{"compound": "tetragonal Cu5Si3", "space_group": "I4/mcm", "method": "r2SCAN", "net magnetic moment per formula unit [μB]": 0.00}
{"compound": "L12 FeNi3", "space_group": "Pm-3m", "method": "r²SCANh", "net magnetic moment per formula unit [μB]": 5.9}
{"compound": "AlB2-type WB2", "space_group": "P6/mmm", "method": "r2SCAN", "net magnetic moment per formula unit [μB]": 0.00}
{"compound": "monoclinic Cu2NiSnO4", "space_group": "P2/m", "method": "r2SCAN", "net magnetic moment per formula unit [μB]": 0.00}
{"compound": "monoclinic Ca2YSbO6", "space_group": "P2_1/c", "method": "r2SCAN", "net magnetic moment per formula unit [μB]": 0.00}
{"compound": "orthorhombic CuFeF4", "space_group": "Cmmm", "method": "PBE", "remark": "another spin order may be lower", "net magnetic moment per formula unit [μB]": 5.00}
{"compound": "monoclinic Fe2Pd8Ga", "space_group": "C2/m", "method": "BEEF-vdW", "remark": "another spin order may be lower", "net magnetic moment per formula unit [μB]": 7.82}
{"compound": "tetragonal Fe2Sb", "space_group": "P4/nmm", "method": "rSCAN", "remark": "not the ground state", "net magnetic moment per formula unit [μB]": 0.00}